First-principles data

| crystal | space group | functional | result |
|---|---|---|---|
| Cs2AgSbCl6 double perovskite | Fm-3m | DFT (PBE) | unit-cell volume 1275 Å³; number of atoms in the cell 40 |
| CaRhSe3 | Cmcm | SevenNet-l3i5 (machine-learned potential) | unit-cell volume (20 atoms) 433.9 Å³ |
| 2H-WSe2 | P63/mmc | MACE-MPA-0+D3(BJ) (machine-learned potential) | unit-cell volume 123.6 Å³; number of formula units Z 2 |
| Ca3VN3 | Cmcm | r2SCAN+rVV10 | unit-cell volume (Z = 4) 439.0 Å³; volume per atom 15.68 Å³ |
| Sc3RuAl3Sn2 | P-62m | DFT (PBEsol) | unit-cell volume (9 atoms) 172.3 Å³ |
| Nb7Au | Im-3m | DFT-LDA | unit-cell volume (Z = 2) 270.1 Å³; volume per atom 16.88 Å³ |
| dititanium trioxide | Immm | DFT (PBEsol) | unit-cell volume 102.8 Å³; number of formula units Z 2; volume per atom 10.28 Å³ |
| Zr3Cd | P4/mmm | r2SCAN+rVV10 | unit-cell volume 89.32 Å³; number of formula units Z 1 |
| L21 ScCo2Sn | - | DFT (r2SCAN) | unit-cell volume 235.9 Å³; number of atoms in the cell 16 |
| CoPdNiSi6 | Imm2 | DFT (PBEsol) | unit-cell volume (Z = 2) 245.4 Å³ |
| Nb3Mo | Fm-3m | DFT (r2SCAN) | unit-cell volume 276.6 Å³; number of formula units Z 4 |
| Th3P2Te | P-3m1 | DFT (r2SCAN) | unit-cell volume (6 atoms) 164.0 Å³ |